1. MgTiNi₂Bi₂ (I4̄2d, No. 122): r2SCAN splitting of the top two valence bands 0.04 eV
2. BaHoCuTe₃ (Cmcm, No. 63): r2SCAN+rVV10 splitting of the top two valence bands 0.01 eV
3. AgCoO₂ (P6₃/mmc, No. 194): r2SCAN+U splitting of the top two valence bands 0.00 eV
4. ordered Sc₀.₁₂₅Ga₀.₈₇₅N (Cm, No. 8): r2SCAN splitting of the top two valence bands 0.00 eV
5. Mg6Se5S (C2/m): r2SCAN splitting of the top two valence bands 0.00 eV
6. SrMgF₄ (Cmc2₁, No. 36): r2SCAN splitting of the top two valence bands 0.00 eV
7. Ba₈AsP₃Br₄ (R3̄m, No. 166): r2SCAN+rVV10 splitting of the top two valence bands 0.00 eV
8. SrY4Si3O13 (P63): r2SCAN splitting of the top two valence bands 0.32 eV